{"compound": "tetragonal Nd2BiO2", "space_group": "I4/mmm", "method": "CHGNet 0.3.0 (machine-learned potential)", "volume of the conventional unit cell [Å³]": 225.4, "number of atoms in the cell": 10}
{"compound": "hexagonal Sc2MoB6", "space_group": "P6/mmm", "method": "DFT-PBEsol", "volume of the unit cell [Å³]": 82.26, "number of atoms in the cell": 9}